Calculated properties

Crystal; Symmetry; Method; Remark; Result
BaMgAl3; F222, orthorhombic; PBEsol; doubtful: it relaxed to a cell whose proportions differ from the given one's by over 8%; volume of the unit cell (Z = 4) 488.7 Å³
CsKNiF6; F-43m, cubic; PBEsol; -; "unit cell volume 626.3 Å³; number of formula units Z 4; volume per atom 17.40 Å³"
CoBeB; P-62m; r2SCAN; -; unit cell volume (Z = 3) 67.50 Å³
BaIr2Si2; I4/mmm, tetragonal; PBE; -; "unit cell volume 205.9 Å³; number of formula units Z 2"
FeRu3Cu2Al6; I4mm, tetragonal; PBEsol; -; "conventional cell volume (Z = 2) 308.3 Å³; volume per atom 12.85 Å³"
Cs5K3S2Se2; Cm, monoclinic; PBEsol; -; unit-cell volume (24 atoms) 998.3 Å³
Au4Mg3; Immm, orthorhombic; PBEsol; -; "cell volume 241.5 Å³; number of formula units Z 2; volume per atom 17.25 Å³"
MnFeNi2; Pmmm, orthorhombic; MEAM (force field); -; "cell volume (4 atoms) 46.40 Å³; volume per atom 11.60 Å³"
InNb3O6; P-1; r2SCAN; -; "conventional cell volume 1115 Å³; number of atoms in the cell 80"
Li2VNbO6; R3, rhombohedral; PET-OMat-S (machine-learned potential); -; "unit-cell volume (hexagonal axes) 312.9 Å³; number of atoms in the cell 30; volume per atom 10.43 Å³"
Li2MnO2; P-3m1, trigonal; MACE-MPA-0 (machine-learned potential); -; "unit-cell volume 48.40 Å³; number of atoms in the cell 5"
FeMnO3; P21/m, monoclinic; PBEsol; -; "volume of the unit cell 102.0 Å³; number of formula units Z 2; volume per atom 10.20 Å³"
Zr5Sn; Cmmm, orthorhombic; r²SCAN+SOC; -; "cell volume (Z = 2) 272.8 Å³; volume per atom 22.73 Å³"
BaSr3; R-3m, rhombohedral; r2SCAN; -; "unit-cell volume (hexagonal axes) 692.5 Å³; number of atoms in the cell 12"
fluorite-type SnO2; Fm-3m; r²SCAN+rVV10; -; "cell volume (Z = 4) 128.6 Å³; volume per atom 10.72 Å³"
Ga26SnN27; Fm-3m, cubic; r²SCANh; -; "volume of the conventional unit cell 2043 Å³; number of atoms in the cell 216; volume per atom 9.460 Å³"
YBiAlRhO6; P-1, triclinic; r2SCAN; -; "unit cell volume 224.2 Å³; number of atoms in the cell 20"
Cu2SnSiO6; Pmm2, orthorhombic; HSE06; not the ground state; "unit cell volume 132.3 Å³; number of formula units Z 1"
Ca2Pd2Sn3Pb; Cm, monoclinic; PBEsol; -; "cell volume 370.3 Å³; number of atoms in the cell 16"
LiCu3TiS4; P-43m, cubic; PBE; -; cell volume (Z = 1) 167.7 Å³
TiRu3Al2; P4/mmm, tetragonal; PBEsol; -; "cell volume 81.08 Å³; number of atoms in the cell 6; volume per atom 13.51 Å³"
CZGeS; Ama2, orthorhombic; PBEsol; -; "unit cell volume 582.8 Å³; number of formula units Z 4"
K2LiRhF6; Fm-3m, cubic; LDA; -; "unit cell volume 483.2 Å³; number of atoms in the cell 40"
HfNb6N7; R-3m; PBEsol; -; "unit cell volume (hexagonal axes) 445.4 Å³; number of formula units Z 3"